Calculated properties

K2LaCeS4 [P2/m] was studied in r2SCAN+rVV10, where its out-of-plane (⊥ ab) electron effective mass m* equals 2.7 m0, its conduction-band effective mass along b equals 3.2 m0 and its electron effective mass along the a axis equals 5.0 m0.
Within r2SCAN+rVV10, Rb$_{2}$CuAuBr$_{6}$ [I4/mmm] is found to have an electron mass m* in the basal (ab) plane of 0.19 m0.
KNa$_{2}$ZrF$_{8}$ [P2/m] was studied in r2SCAN, where its electron effective mass along the a axis equals 11 m0.
Within r2SCAN, LiGdOS [P4/nmm] is found to have an electron mass m* in the basal (ab) plane of 0.40 m0 and a c-axis electron effective mass of 1.6 m0.
CsRbIn$_{2}$Br$_{8}$ [I$\bar{4}$] was studied in r2SCAN+rVV10, where its electron mass m* in the basal (ab) plane equals 0.52 m0 and its c-axis electron effective mass equals 0.61 m0.
Within r2SCAN+rVV10, BiAs3S6 [P21/m] is found to have a conduction-band effective mass along b of 0.19 m0, an effective electron mass at 4° to the a* axis of 0.66 m0 and an electron effective mass at 4° from the c axis of 3.4 m0.
RbKCrO$_{3}$ [P$\bar{1}$] was studied in r2SCAN+U, where its electron effective mass m$_{e}$* at 21° to [1$\bar{1}$1] equals 1.9 m0, its electron effective mass m$_{e}$* at 7° to [11$\bar{1}$] equals 6.4 m0 and its electron effective mass m$_{e}$* at 8° to [011] equals 13 m0.
Sr$_{2}$MnSnSe$_{5}$ [Cmc2$_{1}$] was studied in r2SCAN+rVV10, where its c-axis electron effective mass equals 0.21 m0, its electron effective mass along the a axis equals 0.22 m0 and its conduction-band effective mass along b equals 0.30 m0.
C17H16ClNO [P21] was studied in r2SCAN+rVV10, where its conduction-band effective mass along b equals 2.0 m0 and its electron effective mass along the a axis equals 10 m0.
Within r2SCAN+rVV10, RbTlBr$_{2}$ [P4/mmm] is found to have an electron mass m* in the basal (ab) plane of 0.31 m0 and a c-axis electron effective mass of 0.23 m0.
Ca$_{2}$OClF [C2/m] was studied in r2SCAN, where its [10$\bar{1}$]-direction electron mass equals 0.51 m0, its conduction-band effective mass along b equals 0.53 m0 and its m$_{e}$* (21° from c*) equals 0.58 m0.
Within r2SCAN, RbKRh2O4 [P-6m2] is found to have an electron mass m* in the basal (ab) plane of 1.8 m0 and a c-axis electron effective mass of 2.9 m0.